## orthorhombic Hg2CdTe2Se (#36), negative charge carriers (e⁻)
HSE06 with spin–orbit coupling results
maximum S²σ/τ at 900 K for abs(S) ≥ 100 μV/K: 3.7 ×10¹⁰ W/(m K² s)

## triclinic SrZr(PO4)2 (#2), negative charge carriers (e⁻)
r²SCAN with spin–orbit coupling results
remark: The electrons are so heavy that they may hop rather than move in bands, which the calculation assumes
maximum power factor per unit relaxation time (PF/τ) at 300 K: 7.4 ×10¹⁰ W/(m K² s)
maximum power factor per unit relaxation time (PF/τ) at 600 K: 10 ×10¹⁰ W/(m K² s)
maximum power factor per unit relaxation time (PF/τ) at 900 K: 9.4 ×10¹⁰ W/(m K² s)

## monoclinic ordered BeSnAs0.5P1.5 (#5), negative charge carriers (e⁻)
r²SCAN with spin–orbit coupling results
remark: The undoped crystal's own electrons and holes change the coefficient by 10 μV/K or more up to 10¹⁸ per cm³ at 900 K, and the second set's often at heavier doping and lower temperature too. Those values hang on the gap, and on giving electrons and holes the same relaxation time. r2SCAN usually makes a gap too narrow. HSE06 gives these bands a gap of 1.44 eV
maximum power factor per unit relaxation time (PF/τ) at 300 K: 7.6 ×10¹⁰ W/(m K² s)
maximum power factor per unit relaxation time (PF/τ) at 600 K: 30 ×10¹⁰ W/(m K² s)
maximum power factor per unit relaxation time (PF/τ) at 900 K: 66 ×10¹⁰ W/(m K² s)

## AgGeSiP3 (Cm), holes
HSE06 with spin–orbit coupling results
maximum power factor per unit relaxation time (PF/τ) at 300 K: 7.0 ×10¹⁰ W/(m K² s)
maximum power factor per unit relaxation time (PF/τ) at 600 K: 20 ×10¹⁰ W/(m K² s)
maximum power factor per unit relaxation time (PF/τ) at 900 K: 32 ×10¹⁰ W/(m K² s)

## orthorhombic BaLu2O4 (#62), negative charge carriers (e⁻)
r²SCAN with spin–orbit coupling results
maximum power factor per unit relaxation time (PF/τ) at 300 K: 4.0 ×10¹⁰ W/(m K² s)
maximum power factor per unit relaxation time (PF/τ) at 600 K: 11 ×10¹⁰ W/(m K² s)
maximum power factor per unit relaxation time (PF/τ) at 900 K: 20 ×10¹⁰ W/(m K² s)

## olivine-type Mg2SiS4, p-type carriers
r²SCAN with spin–orbit coupling results
maximum power factor per unit relaxation time (PF/τ) at 300 K: 4.2 ×10¹⁰ W/(m K² s)
maximum power factor per unit relaxation time (PF/τ) at 600 K: 12 ×10¹⁰ W/(m K² s)
maximum power factor per unit relaxation time (PF/τ) at 900 K: 19 ×10¹⁰ W/(m K² s)

## orthorhombic ScInS3 (#36), p-type carriers
HSE06 with spin–orbit coupling results
maximum power factor per unit relaxation time (PF/τ) at 300 K: 4.5 ×10¹⁰ W/(m K² s)
maximum power factor per unit relaxation time (PF/τ) at 600 K: 11 ×10¹⁰ W/(m K² s)
maximum power factor per unit relaxation time (PF/τ) at 900 K: 22 ×10¹⁰ W/(m K² s)

## orthorhombic TeSO4 (#46), negative charge carriers (e⁻)
r²SCAN with spin–orbit coupling results
maximum power factor per unit relaxation time (PF/τ) at 300 K: 15 ×10¹⁰ W/(m K² s)
maximum power factor per unit relaxation time (PF/τ) at 600 K: 30 ×10¹⁰ W/(m K² s)
maximum power factor per unit relaxation time (PF/τ) at 900 K: 41 ×10¹⁰ W/(m K² s)

## orthorhombic Bi2OSe2 (#36), negative charge carriers (e⁻)
HSE06 with spin–orbit coupling results
maximum S²σ/τ at 300 K for abs(S) ≥ 100 μV/K: 1.9 ×10¹⁰ W/(m K² s)
maximum S²σ/τ at 600 K for abs(S) ≥ 100 μV/K: 5.4 ×10¹⁰ W/(m K² s)
maximum S²σ/τ at 900 K for abs(S) ≥ 100 μV/K: 24 ×10¹⁰ W/(m K² s)

## orthorhombic Ag2BiO3 (#34), p-type carriers
r²SCAN with spin–orbit coupling results
remark: The undoped crystal's own electrons and holes change the coefficient by 10 μV/K or more up to 10¹⁹ per cm³ at 900 K, and the second set's often at heavier doping and lower temperature too. Those values hang on the gap, and on giving electrons and holes the same relaxation time. r2SCAN usually makes a gap too narrow. HSE06 gives these bands a gap of 1.50 eV
maximum power factor per unit relaxation time (PF/τ) at 300 K: 5.0 ×10¹⁰ W/(m K² s)
maximum power factor per unit relaxation time (PF/τ) at 600 K: 14 ×10¹⁰ W/(m K² s)
maximum power factor per unit relaxation time (PF/τ) at 900 K: 21 ×10¹⁰ W/(m K² s)

## tetragonal tin(IV) fluoride (#139), p-type carriers
HSE06 with spin–orbit coupling results
maximum power factor per unit relaxation time (PF/τ) at 300 K: 27 ×10¹⁰ W/(m K² s)
maximum power factor per unit relaxation time (PF/τ) at 600 K: 46 ×10¹⁰ W/(m K² s)
maximum power factor per unit relaxation time (PF/τ) at 900 K: 52 ×10¹⁰ W/(m K² s)

## monoclinic Cu2HgSiTe3Se (#8), p-type carriers
HSE06 with spin–orbit coupling results
maximum power factor per unit relaxation time (PF/τ) at 300 K: 5.7 ×10¹⁰ W/(m K² s)
maximum power factor per unit relaxation time (PF/τ) at 600 K: 22 ×10¹⁰ W/(m K² s)
maximum power factor per unit relaxation time (PF/τ) at 900 K: 43 ×10¹⁰ W/(m K² s)

## Cu2HgSiSe4 (I-42m), electrons
r²SCAN with spin–orbit coupling results
remark: The undoped crystal's own electrons and holes change the coefficient by 10 μV/K or more up to 10¹⁸ per cm³ at 600 K and up to 10¹⁹ at 900 K, and the second set's often at heavier doping and lower temperature too. Those values hang on the gap, and on giving electrons and holes the same relaxation time. r2SCAN usually makes a gap too narrow. HSE06 gives these bands a gap of 0.88 eV
maximum power factor per unit relaxation time (PF/τ) at 300 K: 4.1 ×10¹⁰ W/(m K² s)
maximum power factor per unit relaxation time (PF/τ) at 600 K: 14 ×10¹⁰ W/(m K² s)
maximum power factor per unit relaxation time (PF/τ) at 900 K: 26 ×10¹⁰ W/(m K² s)

## tetragonal ThAgPO (#129), p-type carriers
HSE06 with spin–orbit coupling results
maximum S²σ/τ at 300 K for abs(S) ≥ 100 μV/K: 2.3 ×10¹⁰ W/(m K² s)
maximum S²σ/τ at 600 K for abs(S) ≥ 100 μV/K: 9.3 ×10¹⁰ W/(m K² s)

## trigonal CsCu3O2 (#164), negative charge carriers (e⁻)
HSE06 with spin–orbit coupling results
maximum power factor per unit relaxation time (PF/τ) at 300 K: 16 ×10¹⁰ W/(m K² s)
maximum power factor per unit relaxation time (PF/τ) at 600 K: 45 ×10¹⁰ W/(m K² s)
maximum power factor per unit relaxation time (PF/τ) at 900 K: 70 ×10¹⁰ W/(m K² s)

## monoclinic SrInTaO5 (#15), p-type carriers
HSE06 with spin–orbit coupling results
maximum power factor per unit relaxation time (PF/τ) at 300 K: 13 ×10¹⁰ W/(m K² s)
maximum power factor per unit relaxation time (PF/τ) at 600 K: 22 ×10¹⁰ W/(m K² s)
maximum power factor per unit relaxation time (PF/τ) at 900 K: 26 ×10¹⁰ W/(m K² s)

## tetragonal Cs2(N3)Br (#127), negative charge carriers (e⁻)
r²SCAN with spin–orbit coupling results
maximum power factor per unit relaxation time (PF/τ) at 300 K: 5.1 ×10¹⁰ W/(m K² s)
maximum power factor per unit relaxation time (PF/τ) at 600 K: 17 ×10¹⁰ W/(m K² s)
maximum power factor per unit relaxation time (PF/τ) at 900 K: 31 ×10¹⁰ W/(m K² s)

## tetragonal Ba3SnO5 (#140), negative charge carriers (e⁻)
HSE06 with spin–orbit coupling results
maximum power factor per unit relaxation time (PF/τ) at 300 K: 2.7 ×10¹⁰ W/(m K² s)
maximum power factor per unit relaxation time (PF/τ) at 600 K: 7.4 ×10¹⁰ W/(m K² s)
maximum power factor per unit relaxation time (PF/τ) at 900 K: 13 ×10¹⁰ W/(m K² s)

## orthorhombic thorium diarsenide (#62), negative charge carriers (e⁻)
HSE06 with spin–orbit coupling results
maximum power factor per unit relaxation time (PF/τ) at 300 K: 3.9 ×10¹⁰ W/(m K² s)
maximum power factor per unit relaxation time (PF/τ) at 600 K: 12 ×10¹⁰ W/(m K² s)
maximum power factor per unit relaxation time (PF/τ) at 900 K: 20 ×10¹⁰ W/(m K² s)

## C16H16CdO10S (C2), electrons
HSE06 with spin–orbit coupling results
remark: The electrons are so heavy that they may hop rather than move in bands, which the calculation assumes
maximum power factor per unit relaxation time (PF/τ) at 300 K: 3.5 ×10¹⁰ W/(m K² s)
maximum power factor per unit relaxation time (PF/τ) at 600 K: 2.6 ×10¹⁰ W/(m K² s)
maximum power factor per unit relaxation time (PF/τ) at 900 K: 2.1 ×10¹⁰ W/(m K² s)

## tetragonal CsCuF4 (#140), negative charge carriers (e⁻)
r²SCAN with spin–orbit coupling results
remark: The electrons are so heavy that they may hop rather than move in bands, which the calculation assumes
maximum power factor per unit relaxation time (PF/τ) at 300 K: 7.8 ×10¹⁰ W/(m K² s)
maximum power factor per unit relaxation time (PF/τ) at 600 K: 5.8 ×10¹⁰ W/(m K² s)
maximum power factor per unit relaxation time (PF/τ) at 900 K: 4.2 ×10¹⁰ W/(m K² s)

## monoclinic lutetium pyrogermanate (#12), negative charge carriers (e⁻)
HSE06 with spin–orbit coupling results
maximum power factor per unit relaxation time (PF/τ) at 300 K: 2.6 ×10¹⁰ W/(m K² s)
maximum power factor per unit relaxation time (PF/τ) at 600 K: 7.4 ×10¹⁰ W/(m K² s)
maximum power factor per unit relaxation time (PF/τ) at 900 K: 13 ×10¹⁰ W/(m K² s)

## trigonal SrMg2Bi2 (#164), negative charge carriers (e⁻)
HSE06 with spin–orbit coupling results
maximum S²σ/τ at 300 K for abs(S) ≥ 100 μV/K: 16 ×10¹⁰ W/(m K² s)

## rhombohedral thulium formate (#160), p-type carriers
r²SCAN with spin–orbit coupling results
maximum power factor per unit relaxation time (PF/τ) at 300 K: 49 ×10¹⁰ W/(m K² s)
maximum power factor per unit relaxation time (PF/τ) at 600 K: 76 ×10¹⁰ W/(m K² s)
maximum power factor per unit relaxation time (PF/τ) at 900 K: 91 ×10¹⁰ W/(m K² s)